orthorhombic B4 Mo1 Ni2 in Immm was studied in r2SCAN meta-GGA, where its volume of the conventional unit cell equals 116.6 Å³ and its number of atoms in the cell equals 14. tetragonal Ni1 Pt2 Ta1 in I4/mmm was studied in rev-vdW-DF2, where its volume of the conventional unit cell (Z = 2) equals 116.7 Å³ and its volume per atom equals 14.59 Å³. cubic Li1 Lu1 Ni1 Si1 in F$\bar{4}$3m was studied in DFT (PBEsol), where its volume of the conventional unit cell equals 222.2 Å³ and its number of atoms in the cell equals 16. GaAl4Sb5 in Imm2 was studied in MACE-MPA-0+D3(BJ) (machine-learned potential), where its volume of the conventional unit cell equals 577.6 Å³, its number of formula units Z equals 2 and its volume per atom equals 28.88 Å³. MoSi2-type Au2Al in I4/mmm was studied in HSE06 hybrid DFT, where its volume of the conventional unit cell equals 98.36 Å³ and its number of formula units Z equals 2. Within r2SCAN meta-GGA, tetragonal Ag1 Ga1 Ni2 in I4/mmm is found to have a volume of the conventional unit cell of 102.5 Å³ and a number of atoms in the cell of 8. trigonal Ga3 Mo3 Se11 W1 in P321 was studied in r2SCAN+rVV10, where its volume of the conventional unit cell equals 813.6 Å³ and its number of formula units Z equals 2. monoclinic In1 Li4 O6 V1 in Cm was studied in DFT (PBEsol), where its volume of the conventional unit cell (Z = 2) equals 276.0 Å³ and its volume per atom equals 11.50 Å³. Within DFT-LDA, orthorhombic Hg2 Rb1 Sc1 Te4 in I222 is found to have a volume of the conventional unit cell (16 atoms) of 558.1 Å³. Within r2SCAN meta-GGA, tetragonal N6 Ti3 W1 in P4/nmm is found to have a volume of the conventional unit cell of 934.4 Å³ and a number of atoms in the cell of 80. tetragonal Mn1 Nb1 O4 in I4$_1$md was studied in r2SCAN+rVV10, where its volume of the conventional unit cell equals 264.7 Å³, its number of formula units Z equals 4 and its volume per atom equals 11.03 Å³. Within HSE06 hybrid DFT, Al2NP in R3m is found to have a volume of the conventional unit cell (hexagonal axes, Z = 3) of 179.3 Å³.